{"compound": "Rh2AuS4", "space_group": "Fd-3m, #227", "method": "r2SCAN", "mean Bader basin volume (Au) [Å³]": 23.6, "mean Bader basin volume (Rh) [Å³]": 14.0, "mean Bader basin volume (S) [Å³]": 18.7}
{"compound": "NiZnTe", "space_group": "R3m, #160", "method": "r2SCAN+rVV10", "mean Bader basin volume (Zn) [Å³]": 12.5, "mean Bader basin volume (Ni) [Å³]": 12.2, "mean Bader basin volume (Te) [Å³]": 33.5}
{"compound": "Zr2Ni2Ge", "space_group": "P4/mbm", "method": "r2SCAN", "mean Bader basin volume (Zr) [Å³]": 13.8, "mean Bader basin volume (Ni) [Å³]": 15.8, "mean Bader basin volume (Ge) [Å³]": 20.7}
{"compound": "Y2PSe", "space_group": "Pmmn, #59", "method": "r2SCAN", "mean Bader basin volume (Y) [Å³]": 15.5, "mean Bader basin volume (P) [Å³]": 30.9, "mean Bader basin volume (Se) [Å³]": 31.8}
{"compound": "Br3Cl", "space_group": "P-1, #2", "method": "r2SCAN+rVV10", "mean Bader basin volume (Br) [Å³]": 32.4, "mean Bader basin volume (Cl) [Å³]": 28.5}
{"compound": "SnInIrCa", "space_group": "C2/m, #12", "method": "r2SCAN", "mean Bader basin volume (Ca) [Å³]": 14.1, "mean Bader basin volume (Ir) [Å³]": 27.3, "mean Bader basin volume (In) [Å³]": 24.1, "mean Bader basin volume (Sn) [Å³]": 24.0}
{"compound": "spinel Al2ZnSe4", "method": "r2SCAN", "mean Bader basin volume (Zn) [Å³]": 15.0, "mean Bader basin volume (Al) [Å³]": 5.4, "mean Bader basin volume (Se) [Å³]": 30.7}
{"compound": "EuPb3I8", "space_group": "R-3m, #166", "method": "r2SCAN+rVV10", "mean Bader basin volume (Pb) [Å³]": 26.9, "mean Bader basin volume (Eu) [Å³]": 21.9, "mean Bader basin volume (I) [Å³]": 50.6}
{"compound": "CoZr2P2", "space_group": "P63/mmc, #194", "method": "r2SCAN", "mean Bader basin volume (Zr) [Å³]": 13.3, "mean Bader basin volume (Co) [Å³]": 12.4, "mean Bader basin volume (P) [Å³]": 20.4}
{"compound": "ZrAcSbO6", "space_group": "P-31c, #163", "method": "r2SCAN", "mean Bader basin volume (Ac) [Å³]": 23.0, "mean Bader basin volume (Zr) [Å³]": 10.2, "mean Bader basin volume (Sb) [Å³]": 8.9, "mean Bader basin volume (O) [Å³]": 15.8}
{"compound": "ScAgLa2Se5", "space_group": "Cmc21, #36", "method": "r2SCAN+rVV10", "mean Bader basin volume (Ag) [Å³]": 19.9, "mean Bader basin volume (La) [Å³]": 21.7, "mean Bader basin volume (Sc) [Å³]": 11.1, "mean Bader basin volume (Se) [Å³]": 29.4}
{"compound": "TiFeRh6", "space_group": "P4/mmm", "method": "r2SCAN", "mean Bader basin volume (Ti) [Å³]": 8.8, "mean Bader basin volume (Fe) [Å³]": 10.0, "mean Bader basin volume (Rh) [Å³]": 15.2}
{"compound": "Ce2Ir3Cu", "space_group": "R-3m", "method": "r2SCAN", "mean Bader basin volume (Ce) [Å³]": 17.7, "mean Bader basin volume (Ir) [Å³]": 19.3, "mean Bader basin volume (Cu) [Å³]": 11.9}
{"compound": "Nb4Ta2C3S3", "space_group": "C2/c, #15", "method": "r2SCAN", "mean Bader basin volume (Ta) [Å³]": 12.0, "mean Bader basin volume (Nb) [Å³]": 12.3, "mean Bader basin volume (C) [Å³]": 11.6, "mean Bader basin volume (S) [Å³]": 19.1}
{"compound": "Mo4Y4O11", "space_group": "Pbam, #55", "method": "r2SCAN+U", "mean Bader basin volume (Y) [Å³]": 12.7, "mean Bader basin volume (Mo) [Å³]": 12.7, "mean Bader basin volume (O) [Å³]": 13.5}
{"compound": "Ru6SiP3", "space_group": "P21/m, #11", "method": "r2SCAN", "mean Bader basin volume (Ru) [Å³]": 15.0, "mean Bader basin volume (Si) [Å³]": 10.8, "mean Bader basin volume (P) [Å³]": 12.2}
{"compound": "Al3CoSc2", "space_group": "P63/mmc, #194", "method": "r2SCAN", "mean Bader basin volume (Sc) [Å³]": 12.1, "mean Bader basin volume (Co) [Å³]": 25.6, "mean Bader basin volume (Al) [Å³]": 16.4}
{"compound": "CrMg14CaO16", "space_group": "Pmmm, #47", "method": "r2SCAN+U", "mean Bader basin volume (Ca) [Å³]": 9.7, "mean Bader basin volume (Mg) [Å³]": 4.6, "mean Bader basin volume (Cr) [Å³]": 9.3, "mean Bader basin volume (O) [Å³]": 14.2}
{"compound": "beta-PbO2", "method": "r2SCAN", "mean Bader basin volume (Pb) [Å³]": 14.0, "mean Bader basin volume (O) [Å³]": 14.2}
{"compound": "C11H17NO2", "space_group": "P21, #4", "method": "r2SCAN+rVV10", "mean Bader basin volume (C) [Å³]": 9.2, "mean Bader basin volume (H) [Å³]": 5.5, "mean Bader basin volume (O) [Å³]": 15.4, "mean Bader basin volume (N) [Å³]": 14.5}
{"compound": "SnGe2Si", "space_group": "I-42d", "method": "r2SCAN", "mean Bader basin volume (Sn) [Å³]": 27.9, "mean Bader basin volume (Ge) [Å³]": 25.4, "mean Bader basin volume (Si) [Å³]": 19.8}
{"compound": "GaNaOSe", "space_group": "Pmc21, #26", "method": "r2SCAN", "mean Bader basin volume (Na) [Å³]": 9.7, "mean Bader basin volume (Ga) [Å³]": 11.6, "mean Bader basin volume (O) [Å³]": 18.1, "mean Bader basin volume (Se) [Å³]": 40.0}
{"compound": "Ga3CoHf4", "space_group": "Pmm2, #25", "method": "r2SCAN", "mean Bader basin volume (Hf) [Å³]": 15.7, "mean Bader basin volume (Co) [Å³]": 19.2, "mean Bader basin volume (Ga) [Å³]": 20.4}
{"compound": "ZnMg2Ca", "space_group": "Cmcm, #63", "method": "r2SCAN", "mean Bader basin volume (Ca) [Å³]": 16.4, "mean Bader basin volume (Mg) [Å³]": 18.9, "mean Bader basin volume (Zn) [Å³]": 43.6}